Computed values

r2SCAN+rVV10 gives Rb2NpS4 (I4/mmm) an electric field gradient (EFG) V_zz at rubidium nuclei of -0.38 ×10²¹ V/m², a quadrupole asymmetry parameter for rubidium of 0.00, a magnitude of e²qQ/h at the Rb site of 1.23 MHz and a highest zero-field quadrupole resonance frequency of the Rb nuclei of 0.614 MHz.
r2SCAN+rVV10 gives RbLiSbCl6 (P312) an electric field gradient (EFG) V_zz at rubidium nuclei of -2.91 ×10²¹ V/m², a quadrupole asymmetry parameter for rubidium of 0.00, a magnitude of e²qQ/h at the Rb site of 9.40 MHz, a highest zero-field quadrupole resonance frequency of the Rb nuclei of 4.70 MHz, an electric field gradient (EFG) V_zz at lithium nuclei of 0.00 ×10²¹ V/m² and an electric field gradient (EFG) V_zz at antimony nuclei of -0.37 ×10²¹ V/m².
r²SCAN predicts that trigonal BaNbSbO6 (#163) has an electric field gradient (EFG) V_zz at barium nuclei of -5.67 ×10²¹ V/m², a quadrupole asymmetry parameter for barium of 0.00, a magnitude of e²qQ/h at the Ba site of 32.3 MHz, a highest zero-field quadrupole resonance frequency of the Ba nuclei of 16.2 MHz, an electric field gradient (EFG) V_zz at niobium nuclei of 2.35 ×10²¹ V/m² and a quadrupole asymmetry parameter for niobium of 0.00.
r²SCAN gives cubic La5Mg2Ru3 (#199) an electric field gradient (EFG) V_zz at magnesium nuclei of 2.05 ×10²¹ V/m², a quadrupole asymmetry parameter for magnesium of 0.00, a magnitude of e²qQ/h at the Mg site of 9.87 MHz, a highest zero-field quadrupole resonance frequency of the Mg nuclei of 2.96 MHz, an electric field gradient (EFG) V_zz at ruthenium nuclei of -14.1 ×10²¹ V/m² and a quadrupole asymmetry parameter for ruthenium of 0.51.